crystal	space group	theory	result
Fe-Al compound Fe₈Al	R3̄	DFT-r2SCAN	conventional cell volume (hexagonal axes) 318.9 Å³; number of atoms in the cell 27; volume per atom 11.81 Å³
Ce-Li-Zn compound CeLi₂Zn₃	P6/mmm	DFT-r2SCAN	volume of the conventional unit cell 104.4 Å³; number of formula units Z 1; volume per atom 17.41 Å³
Mo₃NbS₆Se₂	Pm	GFN1-xTB (tight binding)	cell volume V 211.8 Å³; number of atoms in the cell 12
Ba₂CaCrO₆ (barium calcium chromium oxide)	P2₁/m	r2SCAN+U	volume of the conventional unit cell (Z = 2) 338.0 Å³
LaB3O6	P21	DFT-PBE	unit cell volume 182.2 Å³; number of atoms in the cell 20; volume per atom 9.110 Å³
Pd₄GeSi₃	Cmc2₁	PET-OMat-S (machine-learned potential)	unit-cell volume 495.0 Å³; number of formula units Z 4
ZnBi₂O₆ (zinc bismuth oxide)	P4₂/mnm	DFT-PBE	cell volume 242.3 Å³; number of formula units Z 2
Ni-Au-Al compound Ni₄AuAl₃	P4/mmm	DFT-PBEsol	volume of the conventional unit cell (8 atoms) 98.25 Å³